First-principles data

C$_{20}$H$_{18}$CdN$_{2}$O$_{10}$ (P$\bar{1}$); r2SCAN+rVV10; volume 9.7 Å³/atom
HfPtGa (P$\bar{6}$2c); r2SCAN meta-GGA; volume 17.2 Å³/atom
Fe$_{4}$Ir$_{2}$AlSi (P$\bar{4}$m2); r2SCAN meta-GGA; volume 12.5 Å³/atom
ZrRhSb (F-43m); MS0; volume 20.5 Å³/atom
YbNi$_{2}$As$_{2}$ (I4/mmm); r2SCAN meta-GGA; volume 15.9 Å³/atom
GaAl$_{2}$As$_{2}$Sb (P3m1); PET-MAD-S 1.6 (machine-learned potential); volume 25.0 Å³/atom
Sr$_{4}$Bi$_{2}$O (I4mm); r2SCAN meta-GGA; volume 31.8 Å³/atom
KTl$_{2}$LuF$_{6}$ (I4/m); r2SCAN meta-GGA; volume 19.0 Å³/atom
Sr$_{2}$AlNbO$_{6}$ (I4/m); DFT-LDA; volume 11.4 Å³/atom
La$_{6}$AgAuO$_{12}$ (C2/m); r2SCAN meta-GGA; volume 15.5 Å³/atom
AuGaO$_{2}$ (P6$_{3}$/mmc); r2SCAN meta-GGA; volume 12.0 Å³/atom
Y$_{3}$Mn$_{4}$Ge$_{4}$ (Immm); PET-OMat-S (machine-learned potential); volume 18.2 Å³/atom
Nb$_{2}$AlC MAX phase (P6$_{3}$/mmc); PET-OMat-S (machine-learned potential); volume 14.8 Å³/atom
La$_{5}$ScIn$_{6}$ (Immm); r2SCAN meta-GGA; volume 29.4 Å³/atom
ordered In$_{0.5}$Al$_{0.5}$S$_{0.5}$Te$_{0.5}$ (Pm), -1% biaxial strain in the (001) plane; DFT (PBEsol); volume 25.1 Å³/atom
CsAcSeTe (R3m); PET-OMat-S (machine-learned potential); volume 43.0 Å³/atom